Crystal & Symmetry & Method & Remark & Result \\
\hline
YAuZn2Ga & I-4m2 & rMS-RPBEl & - & unit cell volume (Z = 2) 187.1 Å³; volume per atom 18.71 Å³ \\
NiHfS$_3$ & R$\bar{3}$ & r²SCAN+rVV10 & - & volume of the unit cell (hexagonal axes, 30 atoms) 551.7 Å³ \\
Cd$_3$MnFe$_4$Ga$_4$S$_{16}$ & P$\bar{4}$2m & HSE & - & unit cell volume (Z = 1) 633.6 Å³; volume per atom 22.63 Å³ \\
CoV2RuO6 & R3 & r²SCAN & doubtful & cell volume (hexagonal axes) 298.2 Å³; number of atoms in the cell 30 \\
Ga$_6$PN$_5$ & P31m & GGA-PBE & - & unit cell volume 156.3 Å³; number of atoms in the cell 12 \\
scheelite-type AgIO$_4$ & - & GGA-PBEsol & - & unit cell volume (24 atoms) 325.1 Å³ \\
BiCuO$_2$ & R$\bar{3}$m & MACE-MPA-0 (machine-learned potential) & - & cell volume V (hexagonal axes, 12 atoms) 208.5 Å³; volume per atom 17.38 Å³ \\
Ca$_2$Sc$_2$O$_5$ & Pbam & r²SCAN & - & unit cell volume (36 atoms) 446.8 Å³ \\
CeNbN$_3$ & P2$_1$/m & r²SCAN & - & cell volume V (Z = 2) 155.9 Å³ \\
theta-TaN & P-6m2 & r²SCAN & - & conventional cell volume 21.54 Å³; number of formula units Z 1; volume per atom 10.77 Å³ \\
C$_{11}$H$_9$Br$_3$Cu$_2$N$_2$O$_2$ & P$\bar{1}$ & r²SCAN+rVV10 & - & conventional cell volume (58 atoms) 701.8 Å³; volume per atom 12.10 Å³ \\
orthorhombic-I ZrO$_2$ & - & SevenNet-l3i5 (machine-learned potential) & - & conventional cell volume 293.9 Å³; number of formula units Z 8; volume per atom 12.24 Å³ \\
InOCl & P4/nmm & HSE06+D3 & - & unit-cell volume 91.02 Å³; number of formula units Z 2 \\
SrCd$_2$Sb$_2$ & P$\bar{3}$m1 & r²SCAN0 & - & unit cell volume (Z = 1) 152.6 Å³ \\
MgP$_4$ & P2$_1$/c & WC & - & cell volume V (10 atoms) 193.7 Å³; volume per atom 19.37 Å³ \\
ordered Sn$_{0.5}$Ge$_{0.5}$ & P3m1 & HSE12s & - & conventional cell volume 173.5 Å³; number of atoms in the cell 6 \\